First-principles data

Q: What does PBE+U give for Ba4Co3F14 (P-62m) (remark: another spin order may be lower)?
A: The net magnetic moment is 3.00 μB/formula unit.

Q: What does r2SCAN give for TiTaO3(PO4) (Pc)?
A: The net magnetic moment is 0.00 μB/formula unit.

Q: What does HSEsol give for Zr3Te2S2Cl4 (P2)?
A: The net magnetic moment is 0.00 μB/formula unit.

Q: What does r2SCAN give for Ca2CuNiN2 (P42/mnm)?
A: The net magnetic moment is 1.00 μB/formula unit.

Q: What does PBEsol give for C15 ZrV2?
A: The net magnetic moment is 0.00 μB/formula unit.

Q: What does r2SCAN give for Cu2CdSiTe2S2 (C2)?
A: The net magnetic moment is 0.00 μB/formula unit.

Q: What does r2SCAN+rVV10 give for CsAlTe2 (C2/c)?
A: The net magnetic moment is 0.00 μB/formula unit.

Task: estimate the optB86b-vdW result for vanadium(IV) selenide (VSe2) (P-3m1) (remark: not the ground state).
Answer: net magnetic moment 0.30 μB/formula unit

Q: What does r2SCAN give for BaMg10Al2 (Fmmm)?
A: The net magnetic moment is 0.00 μB/formula unit.

Q: What does r2SCAN+U give for CdNi4O8 (R-3m)?
A: The net magnetic moment is 0.00 μB/formula unit.

Task: estimate the r2SCAN result for InMoO3 (P4/nmm).
Answer: net magnetic moment 0.00 μB/formula unit

Q: What does r2SCAN give for ScZrCo2Al (Imm2)?
A: The net magnetic moment is 0.00 μB/formula unit.